Computed values

ordered In$_{0.75}$Al$_{0.25}$As$_{0.5}$Sb$_{0.5}$ (No. 35), ε_[010] = -0.5%, uniaxial
functional: r2SCAN meta-GGA
remark: without LO-TO splitting
highest Γ-point phonon frequency: 309 cm^-1

Pa2N3Cl (C2/m)
functional: r2SCAN+rVV10
remark: without LO-TO splitting
highest Γ-point phonon frequency: 686 cm^-1

SrCa$_2$F$_6$ (No. 162)
functional: r2SCAN meta-GGA
remark: without LO-TO splitting
highest Γ-point phonon frequency: 393 cm^-1

Sr$_2$HfO$_4$ (No. 138)
functional: r2SCAN meta-GGA
remark: without LO-TO splitting
highest Γ-point phonon frequency: 822 cm^-1